{"compound": "AgMnSe2", "space_group": "R3m", "method": "PBEsol+DMFT", "long-time d-shell moment in the paramagnet (maximum over sites) [μ_B]": 3.798, "instantaneous d-shell moment (maximum over sites) [μ_B]": 3.942}